DFT results

Formula & Space group & Theory & Result \\
\hline
KNa₂As & R3m & PBEsol & unit-cell volume (hexagonal axes) 377.2 Å³; number of atoms in the cell 12 \\
HfMo & Cmm2 & PET-OMAD-S (machine-learned potential) & unit cell volume 214.9 Å³; number of formula units Z 6 \\
rocksalt zirconium monocarbide & Fm3̄m & LDA & cell volume V (8 atoms) 100.4 Å³ \\
OsSbAs & P21/c & r2SCAN & cell volume V 231.6 Å³; number of formula units Z 4 \\
Sn₂GeTe₃ & P3m1 & r2SCAN+rVV10 & unit cell volume 181.7 Å³; number of formula units Z 1; volume per atom 30.29 Å³ \\
TlCu₂ZrF₈ & C2/m & r2SCAN & unit cell volume (24 atoms) 385.7 Å³ \\
NaTlBa2Br6 & R3 & WC & unit-cell volume (hexagonal axes, 30 atoms) 1162 Å³; volume per atom 38.74 Å³ \\
Ga₄P₃N & Pm3̄m & HSE06 & unit cell volume (Z = 1) 120.4 Å³ \\
Cu3Au-type PdCu₃ & - & MEAM (force field) & unit cell volume (4 atoms) 48.19 Å³; volume per atom 12.05 Å³ \\
CuZrF6 & I4/m & r2SCAN & unit-cell volume (Z = 2) 252.6 Å³ \\
MgIn₆Sn₂ & P3̄m1 & r2SCAN & volume of the unit cell 238.0 Å³; number of atoms in the cell 9 \\
MoGaN₂ & P3m1 & r2SCAN & unit cell volume 46.44 Å³; number of atoms in the cell 4 \\
YCo₂NiZn₂ & P6/mmm & r2SCAN & cell volume V 265.9 Å³; number of formula units Z 3 \\
BaCu₄Ge₂ & R3̄m & r2SCAN & cell volume V (hexagonal axes, 21 atoms) 377.2 Å³ \\
niobium subcarbide & Pnma & r2SCAN & unit cell volume (12 atoms) 168.8 Å³; volume per atom 14.07 Å³ \\
Tm₆CoBi₂ & P6̄2m & r2SCAN+rVV10 & cell volume (9 atoms) 233.5 Å³ \\
ZrTi3Ta4Ge4 & Amm2 & r2SCAN & volume of the conventional unit cell 419.9 Å³; number of formula units Z 2 \\
HfTiZrSe₄Te₂ & Cm & PBE+D3(BJ) & cell volume 443.7 Å³; number of atoms in the cell 18 \\
copper(II) metavanadate & Pbcn & PBEsol & unit cell volume 350.6 Å³; number of formula units Z 4 \\
hafnium mononitride & P6₃/mmc & PET-OMAD-S (machine-learned potential) & conventional cell volume 45.37 Å³; number of formula units Z 2; volume per atom 11.34 Å³ \\
CsSbS₂ & R3m & PBEsol+D3(BJ) & volume of the unit cell (hexagonal axes, Z = 3) 325.9 Å³ \\
tungsten monophosphide & I4₁md & rev-vdW-DF2 & unit cell volume (8 atoms) 116.7 Å³ \\
Au3Li & Pm-3m & PBEsol & conventional cell volume (Z = 1) 64.42 Å³ \\
K₅AlGe₈ & R3̄m & r2SCAN & unit cell volume (hexagonal axes, Z = 3) 1234 Å³ \\